DFT results

formula; space group; method; result
FePtRh₂; No. 25; r²SCAN; "states at Fermi level with spin-orbit coupling 1.13 per eV per atom; cohesive energy with spin-orbit coupling 5.19 eV/atom"
interface of β-Ga1.5In0.5O3 with β-Al0.25In0.25Ga1.5O3 on a (001) β-Ga1.5In0.5O3 substrate; -; a dielectric-dependent hybrid + SOC; "electron barrier from the first layer into the second 0.201 eV; computed first layer's gap 4.404 eV; computed second layer's gap 4.612 eV"